Cd7Se5Te2 (space group #160) by PET-OMAD-S (machine-learned potential) => unit cell volume (hexagonal axes) 1252 Å³, number of formula units Z 3, volume per atom 29.81 Å³
ScInCu2O4 (space group #164) by MACE-MPA-0 (machine-learned potential) => unit cell volume (Z = 1) 109.9 Å³, volume per atom 13.73 Å³
Nb2RuCu (space group Fm-3m) by PET-OMat-S (machine-learned potential) => unit cell volume (Z = 4) 253.4 Å³, volume per atom 15.84 Å³
Cu2ZnAl2 (space group Pmmn) by SevenNet-l3i5 (machine-learned potential) => unit cell volume (Z = 2) 147.9 Å³
Be2Mg5ZnS8 (space group C2) by HSE => unit cell volume 637.5 Å³, number of atoms in the cell 32
MgZn2SnSe4 (space group I-42m) by HSE => unit cell volume (16 atoms) 436.7 Å³
karrooite (Ti2MgO5) (space group #63) by SevenNet-l3i5 (machine-learned potential) => unit cell volume (32 atoms) 374.1 Å³
Zn2MgTe3 (space group #115) by GGA-PBEsol => unit cell volume (Z = 2) 356.1 Å³
anatase (TiO2) by GGA-PBEsol => unit cell volume 136.2 Å³, number of formula units Z 4
GaSc4YN6 (space group #47) by r²SCAN => unit cell volume 140.0 Å³, number of atoms in the cell 12
Zn2Ge2AsP3 (space group #5) by r2SCANh => unit cell volume 327.2 Å³, number of formula units Z 2
YIrP (space group P213) by r²SCAN => unit cell volume (12 atoms) 229.1 Å³
InGaZnO4 (space group R3m) by optPBE-vdW => unit cell volume (hexagonal axes, Z = 3) 256.8 Å³
CdAlInGeSbAs3 (space group P1) by OFR2 => unit cell volume (8 atoms) 212.1 Å³
Mg2STe (space group #156) by PET-MAD-S 1.6 (machine-learned potential) => unit cell volume (4 atoms) 111.0 Å³, volume per atom 27.75 Å³
CdZnTeSe (space group R3m) by GGA-PBEsol => unit cell volume (hexagonal axes, 12 atoms) 336.7 Å³, volume per atom 28.05 Å³
V12CoAl3 (space group Pmmm) by r²SCAN => unit cell volume (16 atoms) 212.3 Å³
K2RbScCl6 (space group Fm-3m) by r²SCAN => unit cell volume 1344 Å³, number of formula units Z 4
Ru2Pt2GeSi3 (space group #6) by GGA-PBEsol => unit cell volume 114.6 Å³, number of atoms in the cell 8, volume per atom 14.32 Å³
CSi3 (space group #156) by PET-OMAD-S (machine-learned potential) => unit cell volume 57.98 Å³, number of formula units Z 1
Mg2Sn3O8 (space group C2/m) by GGA-PBEsol => unit cell volume (Z = 2) 325.3 Å³
Sn5La12S28 (space group #1) by r2SCAN+rVV10 => unit cell volume (45 atoms) 1112 Å³
Co3Ir4Ru (space group #3) by PET-OMat-S (machine-learned potential) => unit cell volume (8 atoms) 105.5 Å³
Fe4MnHf (space group #216) by r²SCAN => unit cell volume (Z = 4) 321.1 Å³
Ti2GeSi (space group P21/m) by r²SCAN => unit cell volume 122.7 Å³, number of formula units Z 2
GaRuCa2N (space group #123) by PET-OMat-S (machine-learned potential) => unit cell volume (Z = 1) 95.02 Å³, volume per atom 19.00 Å³
Sn2InPd2Au (space group #164) by GGA-PBEsol => unit cell volume (6 atoms) 116.2 Å³, volume per atom 19.37 Å³
YGa2AlO6 (space group R3) by SevenNet-l3i5 (machine-learned potential) => unit cell volume (hexagonal axes, 30 atoms) 325.2 Å³
Ru5Zr2GeSi2 (space group #127) by r²SCAN => unit cell volume 298.8 Å³, number of formula units Z 2, volume per atom 14.94 Å³
RuNbGe (space group #187) by LDA => unit cell volume (Z = 1) 44.27 Å³, volume per atom 14.76 Å³
Bi2Ca (space group #63) by GGA-PBEsol => unit cell volume (12 atoms) 358.5 Å³
MnCo3 (space group P-6m2) by LDA (remark: doubtful) => unit cell volume (4 atoms) 39.07 Å³